1. F-43m CdS(100) on C2/c V2Se9(110): r2SCAN+rVV10 with HSE06 band edges valence band lineup (film measured from the substrate) -0.819 eV, conduction band lineup (film measured from the substrate) -0.242 eV
2. Ag2CoSnS4 (I-42m), +1.6% biaxial strain in the (100) plane: r2SCAN+rVV10 largest single-site spin moment (m_max) 2.440 Bohr magnetons
3. SrPH (R3m): DFT-LDA calculated direct band gap 1.579 eV
4. Y3Si5ON9 (Pbcm): r2SCAN meta-GGA b-axis hole effective mass 0.94 mₑ, m_h* along a 1.1 mₑ, m*_h,∥c 1.2 mₑ
5. In2AlPAs2 (Pm): DFT (PBEsol) cell volume per atom 25.4 Å^3/atom
6. Ag5ScF8 (I-4): r2SCAN meta-GGA cell volume per atom 12.9 Å^3/atom
7. ScNbO4 (C2/m), conduction-band electrons: r2SCAN with spin–orbit coupling thermopower at 600 K for a doping level of 1e+18 cm⁻³ -609 μV K⁻¹, thermopower at 600 K for a doping level of 1e+19 cm⁻³ -411 μV K⁻¹, thermopower at 600 K for a doping level of 1e+20 cm⁻³ -221 μV K⁻¹, thermopower at 600 K for a doping level of 1e+21 cm⁻³ -73 μV K⁻¹
8. Ag2Sc2NpSe6 (C2/m): r2SCAN+rVV10 magnitude of the spin contribution to the neptunium magnetic moment in the presence of SOC 2.90 Bohr magnetons
9. ZnSb2O3Cl2 (Pnma): r2SCAN+rVV10 closest Sb–O contact distance 1.95 Å, closest Zn–O contact distance 2.05 Å, closest Zn–Cl contact distance 2.24 Å
10. Cu2CdGeTe2Se2 (C2): r2SCAN+rVV10 degree of flatness of the equilibrium particle shape 1.16, relative area of the most exposed facet family in the Wulff construction 19 %
11. ordered Mg0.5Cd0.5O (Cm): r2SCAN meta-GGA electron effective mass for density of states calculations 0.27 mₑ, effective density of states for electrons at room temperature 3.6e+18 cm^-3, energy separation between the two lowest conduction bands 3.97 eV, m_h* 2.1 mₑ, DOS effective mass m*_DOS (holes) 5.4 mₑ, effective density of states in the valence band at room temperature 3.2e+20 cm^-3
12. wurtzite ZnO (P6_3mc), Cu_Zn: r2SCAN meta-GGA transition level ε(+1/0) measured from the VBM 0.05 eV
13. Ta3TeBr4Cl3 (P3m1): r2SCAN+rVV10 shifted to the HSE06 gap calculated absorption onset energy minus bandgap 0.00 eV, absorption threshold for vertical transitions at α = 10 μm⁻¹ 1.91 eV, optical absorption coefficient for vertical transitions at a wavelength of 589 nm 4.7 per μm, ideal solar cell efficiency for a 0.5 μm thick absorber with direct absorption only 26.8 %
14. BaCaGa4O8 (Imm2), holes: HSE06 with spin–orbit coupling thermopower at 900 K for a doping level of 1e+18 cm⁻³ 835 μV K⁻¹, thermopower at 900 K for a doping level of 1e+19 cm⁻³ 637 μV K⁻¹, thermopower at 900 K for a doping level of 1e+20 cm⁻³ 439 μV K⁻¹, thermopower at 900 K for a doping level of 1e+21 cm⁻³ 246 μV K⁻¹
15. CrFeB4 (P6/mmm): HSEsol (remark: doubtful: it relaxed to a cell whose proportions differ from the given one's by over 8%) net spin moment 0.96 Bohr magnetons per atom
16. L10-ordered FeAu: r2SCAN meta-GGA intraband plasma frequency 7.29 eV, Fermi velocity v_F (rms) 7.70 ×10⁵ m/s, figure of merit ρ_0λ 8.81 ×10⁻¹⁶ Ω m², minimum plasma frequency 6.90 eV, ħω_p (max) 7.47 eV, resistivity × MFP along the best axis 8.20 ×10⁻¹⁶ Ω m²
17. Te (R-3m): r2SCAN+rVV10 E_f 0.07 eV/atom; vs observed: Te (amorphous): formation enthalpy = 2.7 kcal/mol (298 K)
18. Fe2CoRhP2 (Pmc2_1): r2SCAN meta-GGA magnetisation μ_0M 0.66 T, degree of spin polarisation at the Fermi energy -40 %
19. orthorhombic BaSi2 (Pnma): r2SCAN meta-GGA largest Si–ligand distance in the first coordination shell 2.414 Å
20. VRh6Ge (P4/mmm): r2SCAN meta-GGA lightness (L*) 89, a* -1, b* 1, CIELAB chroma 1
21. Rh2MoO6 (P4_2/mnm), p-type conduction: r2SCAN with spin–orbit coupling (remark: The undoped crystal's own electrons and holes change the coefficient by 10 μV/K or more up to 10²¹ per cm³ at 300 K, up to 10²¹ at 600 K and up to 10²¹ at 900 K, and the second set's often at heavier doping and lower temperature too. Those values, of which some even have their sign reversed, hang on the overlap, and on giving electrons and holes the same relaxation time. r2SCAN can close a real gap. HSE06 gives these bands a gap of 0.63 eV) thermopower at 900 K for a doping level of 1e+18 cm⁻³ -31 μV K⁻¹, thermopower at 900 K for a doping level of 1e+19 cm⁻³ -31 μV K⁻¹, thermopower at 900 K for a doping level of 1e+20 cm⁻³ -29 μV K⁻¹, thermopower at 900 K for a doping level of 1e+21 cm⁻³ -14 μV K⁻¹
22. ordered CdTe0.75S0.25 (Pmn2_1), V_Cd, 4b (0.23, 0.68, 0.0): r2SCAN+rVV10 with HSE06 band edges (remark: further charges may be stable) transition level ε(−1/−2) measured from the VBM 0.81 eV, transition level ε(−1/−2) measured down from the CBM 0.83 eV
23. Ba3H5I (Cmcm): r2SCAN meta-GGA ΔE_hull 11 meV/atom, cohesive energy 3.02 eV/atom, ρ_calc 4.57 g/cc, ΔH_f (incl. SOC) -0.903 eV/atom
24. KCePdSe3 (P2_1/m): r2SCAN+rVV10 normalized first moment of the occupied Pd 4d projected density of states about E_F -2.69 eV, Se 4p orbital occupancy per atom 4.5, normalized first moment of the occupied Se 4p projected density of states about E_F -2.60 eV